Crystal; Symmetry; Case; Functional; Remark; Result; experiment
Al2BiPTe4; #10; -; LDA; -; ΔHf -0.02 eV per atom; -
Ca2InSn; P4/mmm; -; HSE12s; -; lowest Γ-point phonon frequency excluding acoustic modes (imaginary reported as negative) 39.87 cm^-1; -
CdZnSn2N4; #31; -; the study of doping limits (r2SCAN, against HSE06's band edges); -; "p-type doping limit above the VBM 1.29 eV; depth of the n-type pinning level below the bottom of the conduction band -1.54 eV"; -
Na2FeC5N6H4O3; Pnnm; -3% biaxial strain in the (001) plane, other dimensions held; PBEsol; -; "ΔE vs. the undeformed cell 3.113 meV/atom; mean in-plane stress σ∥ (positive = tensile) -1.339 GPa"; -
PrMg12; #139; -; r2SCAN; -; "R at λ = 450 nm 80 %; R at λ = 550 nm 78 %; R at λ = 633 nm 79 %; R at λ = 650 nm 78 %"; -
Tl2Te3O7; #2; -; HSE06; -; calculated smallest direct gap 3.69 eV; -
Fe4Al3; #139; +4.5% uniaxial strain along [001], other dimensions held; PET-OMat-S (machine-learned potential); -; "ΔE vs. the undeformed cell 11.53 meV/atom; uniaxial stress (+ tensile, − compressive) 6.199 GPa"; -
ferroelectric orthorhombic hafnium oxide; -; Sc replacing Hf adjacent to Ta replacing Hf; HSE06; "some electrons of Sc_Hf–Ta_Hf(-8) may be the host's own; Sc_Hf–Ta_Hf(-8) may not be converged; some electrons of Ta_Hf(-5) may be the host's own; Ta_Hf(-5) may not be converged"; Eb ((Sc_{Hf}–Ta_{Hf})[-8] from Sc_{Hf}[-1] + Ta_{Hf}[-5] + 2 e⁻, isolated defects minus complex) -0.38 eV; -
Ti4N2O5; #108; on the lattice of Zr4N2O5; r2SCAN+D3(BJ)-ATM; -; direction-averaged hole mass mh (harmonic mean) 1.747 m0; -
CoPt2O6; #162; at 600 K; r2SCAN+U; -; "median vg of heat-carrying phonons along the direction of lowest κ 1.4 km/s; median lifetime of phonons carrying heat along the worst-conducting direction 8.6 ps"; -
C16H24N2NiO14S2; P-1; -; r2SCAN+rVV10; -; local magnetic moment on Ni 1.69 μB; -
TiCoRuGa; #216; H interstitial; r2SCAN; -; "binding energy (BE) of one additional H atom -0.69 eV; volume occupied by a single inserted H atom 4.7 Å3; difference in total cell magnetic moment (with minus without one interstitial H atom) 0.69 μB"; -
Sc3Ru4Sn; #166; -; r2SCAN; -; "G 72.8 GPa; Young's modulus (Y) 190 GPa; Poisson's coefficient ν 0.31; ρ 8.39 g cm⁻³; bulk modulus −V(∂P/∂V) 166 GPa; elastic anisotropy (universal index) 0.07"; -
La2Mg4PdAu; #38; -; r2SCAN; -; "C44 25.8 GPa; C55 29.3 GPa; C66 47.0 GPa"; -
ZnInAsTe; R3m; -; HSE06; -; "calculated smallest direct gap 0.94 eV; calculated band gap with SOC 0.74 eV"; -
Ca8Au2N3; #12; -; r2SCAN; -; "Bader volume averaged over Ca sites 16.0 Å3; Bader volume averaged over Au sites 58.8 Å3; Bader volume averaged over N sites 22.6 Å3"; -
CuMoO4; Cmcm; +2.4% uniaxial strain along [100]; optB88-vdW; -; max. atomic spin moment ms 0.584 μB; -
MgNi7Sb2; #139; -; r2SCAN; -; total spin mag. moment incl. SO coupling 1.00 μB per formula unit; -
PbCdBr2I2; #12; +2.25% shear strain between [010] and [001]; r2SCAN+D3(BJ); -; lowest Γ-point phonon frequency excluding acoustic modes (imaginary reported as negative) 32.85 cm^-1; -
Ag9Cu3Sn4; #6; -; r2SCAN; -; ΔHf 0.06 eV per atom; -
RbTlRuBr6; #149; -; HSE06; -; calculated band gap 1.22 eV; -
CsDySiS4; #19; -; r2SCAN+rVV10; -; "G 15.3 GPa; Young's modulus (Y) 39.0 GPa; Poisson's coefficient ν 0.27; ρ 4.07 g cm⁻³; bulk modulus −V(∂P/∂V) 28.3 GPa; elastic anisotropy (universal index) 1.3"; CsDySiS4 (orthorhombic): density = 4.012 g/cm³ (X-ray density)
KAg2RhF6; #148; -; r2SCAN; -; ΔHf -1.83 eV per atom; -
BaBi2O4; #12; H interstitial, in the growth that favours it most; r2SCAN+rVV10 with HSE06 band edges; -; "E_f(q = +1, EF = E_VBM) -1.92 eV; E_f(q = -1, EF = E_VBM) 4.40 eV"; -